DFT results

1. ZrCoGe in P4/nmm: r2SCAN Im ε_inter at ħω = 3 eV 15, Im ε_inter at ħω = 5 eV 11
2. corundum (Al2O3), Cl-F pair (Cl(O)–F(O)): HSE06 association energy for Fermi level in the middle of the gap (isolated defects minus complex) -0.18 eV, association energy for neutral defects (isolated defects minus complex) 2.36 eV
3. CaC2 in C2/m, No. 12: HSE06 calculated VBM–CBM gap 2.7 eV
4. ZnAlGaSiAs4 in I-4, No. 82: SevenNet-0+D3(BJ) (machine-learned potential) polycrystalline transverse sound velocity 2.301 km s⁻¹, θD^el 273.5 K
5. CaPd2Al4 in P42/mnm, No. 136: r2SCAN elastic shear modulus 25.3 GPa, Young modulus 70.1 GPa, Poisson's ratio σ 0.38, ρ_calc 4.86 g/cm^3, bulk modulus −V(∂P/∂V) 98.9 GPa, universal anisotropy 1.6
6. Si, As-vacancy pair (As(Si)–V(Si)): HSE06 (remark: shallow levels aren't counted) maximum stable charge 1 e, lowest stable charge state q_min -1 e
7. SrNi2O4 in P21/m, No. 11, at 600 K: r2SCAN+U κ_lat 2.8 W/m·K, monoisotopic lattice thermal conductivity 2.8 W/m·K, lattice thermal conductivity at a crystallite size of 100 nm 2.5 W/m·K, lattice heat diffusivity 0.88 mm²/s, CV/V 3.21 MJ/(m³ K), Cv-weighted anharmonic phonon linewidth as % of frequency 4.1
8. Cu2U3S7 in P63, No. 173: HSE06 calculated VBM–CBM gap 1.3 eV
9. Ca2Ru3Ir2B4 in Fmmm, No. 69: r2SCAN+DMFT at 600 K with a fixed double counting proportion of states on the magnetic ions at the poorer edge of the DMFT band gap, defined as 0 if the gap is absent or set by a broad band 0.00 %
10. CsNbB2O6 in Pmn21, No. 31, O vacancy (V(O)), site 2a at 0 0.94 0.39: r2SCAN with HSE06 band edges (remark: further charges may be stable) zero-phonon transition energy for hole capture by the q = +1 defect 3.49 eV, reorganisation energy λ for hole capture by a centre of charge +1 0.78 eV, average phonon energy ⟨ħω⟩ for hole trapping at a defect of charge +1 123 meV, classical barrier for nonradiative hole capture in charge state +1 2.33 eV, emission maximum assuming radiative hole capture by a center of charge +1 2.70 eV, FWHM at 300 K of the luminescence from hole capture by a centre of charge +1 0.74 eV
11. cubic BaO(100) grown on orthorhombic SrBi2Ta2O9(100): r2SCAN+rVV10 shortest nearest-neighbour distance across the interface 2.18 Å, potential step due to the interface dipole -3.49 eV
12. Hf2Mo3Si in P63/mmc, No. 194: r2SCAN magnitude of CQ(Mo) 3.09 MHz, highest nuclear quadrupole resonance frequency of molybdenum 0.830 MHz, main component Vzz of the EFG tensor at Si -3.51 ×10²¹ V/m², electric field gradient asymmetry η at the silicon nucleus 0.00